Calculations on Pb2HgO2I2 [C2/m] with r2SCAN+rVV10 yield a layer electron affinity of 3.42 eV, a layer thickness between outermost nuclei of 5.03 Å, a layer spacing in the crystal of 7.23 Å and a shortest contact between layers of 3.85 Å.
With r2SCAN+rVV10, we obtain for PtOF2 [Pca2_1] a layer electron affinity of 8.22 eV, a layer thickness between outermost nuclei of 5.71 Å, a layer strain when freed of 0.0 %, a layer spacing in the crystal of 7.48 Å and a shortest contact between layers of 2.64 Å.
With r2SCAN+rVV10, we obtain for Mn2SnS6 [C2/m] a layer electron affinity of 5.39 eV, a layer thickness between outermost nuclei of 2.86 Å, a layer spacing in the crystal of 5.73 Å and a shortest contact between layers of 3.58 Å.
With r2SCAN+rVV10, we obtain for Gd2Sc2BI5 [C2/m] a layer electron affinity of 3.37 eV, a layer thickness between outermost nuclei of 6.30 Å, a layer spacing in the crystal of 9.12 Å and a shortest contact between layers of 3.68 Å.
With r2SCAN+rVV10, we obtain for Bi2TeSe2 [R-3m] a layer electron affinity of 4.70 eV, a layer thickness between outermost nuclei of 7.28 Å, a layer strain when freed of -0.5 %, a layer spacing in the crystal of 9.96 Å and a shortest contact between layers of 3.66 Å.